r2SCAN meta-GGA gives Ag2AuIn (P4/mmm) a volume of the conventional unit cell (Z = 1) of 73.48 Å³.
r2SCAN meta-GGA gives Sc2Zn15In2 (R-3m) a volume of the conventional unit cell (hexagonal axes, 57 atoms) of 906.3 Å³.